Simulation summary

Q: What does r2SCAN+rVV10 give for C18H26CuN4O8S2 (space group P-1)?
A: The K_0 is 20 GPa.

Task: estimate the r2SCAN result for La2Pd4SnGe3 (space group P-4m2).
Answer: hyperbolic bandwidth 0.00 eV and interband ε_2 averaged over 800–2500 nm 29

Task: estimate the HSE06+SOC result for conduction electrons in K2CdPb (space group Cmcm, No. 63).
Answer: thermoelectric power at 600 K and a carrier density of 1e+18 cm⁻³ -122 uV/K, thermoelectric power at 600 K and a carrier density of 1e+19 cm⁻³ -292 uV/K, thermoelectric power at 600 K and a carrier density of 1e+20 cm⁻³ -203 uV/K and thermoelectric power at 600 K and a carrier density of 1e+21 cm⁻³ -69 uV/K

Task: estimate the r2SCAN result for Rh6PdPt (space group C2/m, No. 12).
Answer: unscreened free-carrier plasma energy ħω_p 6.73 eV, minimum unscreened plasma energy over polarizations 6.41 eV, lowest-energy plasmon 8.65 eV, negative of the ratio of the real to the imaginary part of the permittivity at 633 nm 1.2, solar-weighted absorptance of an optically thick sample 16 % and visible light transmittance of a 10 nm film 11 %

Q: What does r2SCAN give for Ba2AuScO6 (space group Fm-3m, No. 225)?
A: The density-of-states mass of conduction electrons is 5.0 m_e, the conduction-band effective DOS at 300 K is 2.8e+20 cm⁻³, the energy separation to the next conduction band is 0.00 eV, the m_h* is 4.7 m_e, the hole density-of-states effective mass is 15 m_e and the effective valence band density of states (300 K) is 1.5e+21 cm⁻³.

Task: estimate the r2SCAN result for Nb4VRh5 (space group P4/mmm, No. 123) (+1.5% (001) biaxial strain).
Answer: unit-cell parameter a 2.873 Å, length of lattice vector c 18.71 Å, D_calc 10.07 g/cm³, avg. NN distance r_NN 2.729 Å, shortest bond length from V to its first coordination sphere 2.594 Å and longest V bond length in the first coordination shell 2.873 Å

Q: What does r2SCAN+SOC give for holes in CaHBr (space group P4/nmm)?
A: The thermoelectric power at 900 K and a carrier density of 1e+18 cm⁻³ is 769 uV/K, the thermoelectric power at 900 K and a carrier density of 1e+19 cm⁻³ is 571 uV/K, the thermoelectric power at 900 K and a carrier density of 1e+20 cm⁻³ is 378 uV/K and the thermoelectric power at 900 K and a carrier density of 1e+21 cm⁻³ is 212 uV/K.

Q: What does r2SCAN+rVV10 give for NaCaLaCl6 (space group P-31c, No. 163)?
A: The average volume per atom is 29 Å3/atom.

Q: What does r2SCAN give for Ba9SrCa2 (space group P4/mmm)?
A: The volume scaling exponent of the magnetic moment is 0.20 and the B is 9.9 GPa.

Q: What does HSE06 give for CaAl4S7 (space group Pmn21)?
A: The optical permittivity ε_opt is 4.06, the refr. index is 2.01, the optical anisotropy Δn is 0.035, the sub-gap reflectivity R is 0.113 and the high-frequency polarizability α_∞ is 34.6 Å³ per formula unit.

Q: What does r2SCAN shifted to the HSE06 gap give for RbLuZnO3 (space group Cmcm, No. 63)?
A: The direct optical absorption onset E_onset at 1 μm⁻¹ is 4.46 eV, the computed optical absorption onset relative to E_g is 0.12 eV, the direct optical absorption onset E_onset at 10 μm⁻¹ is 5.59 eV, the optical absorption coefficient for vertical transitions at a wavelength of 589 nm is 0.00 per μm and the maximum theoretical PV efficiency for a 0.5-micrometer-thick absorber (direct absorption only) is 0.0 %.

Q: What does r2SCAN+rVV10 give for YCI (space group C2/m, No. 12)?
A: The bare plasma frequency ω_pl is 2.88 eV, the Fermi-surface rms average of v_F is 4.82 ×10⁵ m/s, the λ × ρ_0 is 34.5 ×10⁻¹⁶ Ω m², the minimum plasma energy ħω_p is 0.58 eV, the ħω_p (max) is 4.18 eV and the electrical resistivity times electron mean free path (ρ·λ) for transport along the best axis is 18.0 ×10⁻¹⁶ Ω m².

Q: What does r2SCAN+rVV10 give for Ag3BiCl7 (space group Cm)?
A: The energy above the hull (EAH) is 55 meV atom⁻¹, the E_coh is 2.74 eV atom⁻¹, the D_calc is 4.56 g/cm³ and the formation energy E_f calculated with spin–orbit coupling (SOC) is -0.772 eV atom⁻¹.

Q: What does r2SCAN give for Ca3CrTa3N8 (space group R-3m, No. 166)?
A: The mean Ca Bader volume is 11.5 Å3, the mean Cr Bader volume is 8.4 Å3, the mean Ta Bader volume is 9.9 Å3 and the mean N Bader volume is 14.2 Å3.

Task: estimate the r2SCAN+SOC result for conduction electrons in TiP2O7 (space group Pa-3, No. 205).
Answer: thermoelectric power at 900 K and a carrier density of 1e+18 cm⁻³ -779 uV/K, thermoelectric power at 900 K and a carrier density of 1e+19 cm⁻³ -581 uV/K, thermoelectric power at 900 K and a carrier density of 1e+20 cm⁻³ -383 uV/K and thermoelectric power at 900 K and a carrier density of 1e+21 cm⁻³ -188 uV/K

Task: estimate the HSE06 result for InGaAl4N2As4 (space group C2/m, No. 12).
Answer: DOS within ~0.4 eV of E_F 0.189 states/eV per atom

Task: estimate the r2SCAN result for full-Heusler Fe2NbAl.
Answer: magnetization M 0.0 μB per atom

Task: estimate the r2SCAN result for La2Rh3Al9 (space group Cmcm).
Answer: principal component of the electric field gradient at the lanthanum site 1.07 ×10²¹ V/m², EFG asymmetry parameter η at the La site 0.30, magnitude of e²qQ/h at the La site 5.33 MHz and highest ν_NQR(La) 1.13 MHz

Task: estimate the r2SCAN result for Sr2Mg3AsP7 (space group Cm, No. 8).
Answer: average distance from Sr to its 6 nearest neighbors 3.020 Å and average distance from Mg to its 6 nearest neighbors 2.844 Å

Q: What does r2SCAN give for ZrCo6Zn6 (space group Immm)?
A: The ρλ along the worst axis is 22.6 ×10⁻¹⁶ Ω m² and the current spin polarisation P is 51 %.

Task: estimate the r2SCAN result for Th6RuSn2 (space group P-62m, No. 189).
Answer: bare plasma frequency ω_pl 2.63 eV, Fermi-surface rms average of v_F 2.94 ×10⁵ m/s, λ × ρ_0 22.7 ×10⁻¹⁶ Ω m², minimum plasma energy ħω_p 2.09 eV, ħω_p (max) 3.47 eV and electrical resistivity times electron mean free path (ρ·λ) for transport along the best axis 13.7 ×10⁻¹⁶ Ω m²

Task: estimate the HSE06 result for KNaZrSe3 (space group C2/c).
Answer: computed lowest direct bandgap 2.43 eV and computed fundamental gap including spin–orbit effects 2.19 eV

Task: estimate the r2SCAN result for CaRuCu (space group Imma, No. 74).
Answer: imaginary part of the dielectric constant due to interband transitions at 3 eV 12 and imaginary part of the dielectric constant due to interband transitions at 5 eV 5.4

Task: estimate the r2SCAN result for full-Heusler Li2TlBi.
Answer: magnetization M 0.0 μB per atom

Task: estimate the HSE06 result for Li on Be's site next to Li on Be's site in wurtzite BeO (space group P63mc) (remark: shallow levels aren't counted).
Answer: most negative thermodynamically stable charge state -2 e

Task: estimate the PBEsol result for AgAl3As2Se2 (space group P-4m2, No. 115).
Answer: elastic-constant Debye temperature T_D 282.0 K

Q: What does r2SCAN give for KSbF6 (space group P4_2/mcm, No. 132)?
A: The dE_g/dP is 36.0 meV/GPa, the computed hydrostatic deformation potential of the gap (dE_g/dlnV) is -0.78 eV, the computed change in the smallest direct energy gap per unit volumetric strain is -0.78 eV and the B is 21.7 GPa.

Task: estimate the r2SCAN+U+rVV10 result for VNICl3 (space group P-1).
Answer: vibrational Helmholtz free energy at 50 K 46 meV atom⁻¹, vibrational Helmholtz free energy at 100 K 41 meV atom⁻¹, vibrational Helmholtz free energy at 200 K 23 meV atom⁻¹, vibrational Helmholtz free energy at 298 K -5 meV atom⁻¹, vibrational Helmholtz free energy at 600 K -131 meV atom⁻¹ and vibrational Helmholtz free energy at 1000 K -355 meV atom⁻¹

Task: estimate the optB88-vdW result for ZrSe (space group P6_3/mmc, No. 194).
Answer: DOS within ~0.2 eV of E_F 0.406 states/eV per atom

Task: estimate the PBEsol result for KNbS3 (space group Amm2, No. 38) (-3.6% [001] uniaxial strain, lateral dimensions fixed) (remark: doubtful: the k-mesh, or the interpolation on it, may be too coarse).
Answer: shortest bond length from Nb to its first coordination sphere 2.238 Å

Task: estimate the PBEsol result for TaSi2CGe2 (space group Imm2).
Answer: enthalpy of formation 0.3 eV atom⁻¹

Q: What does r2SCAN+rVV10 give for ScHBrCl (space group P6_3mc, No. 186) (remark: without LO-TO splitting)?
A: The top zone-centre optical mode is 1160 1/cm.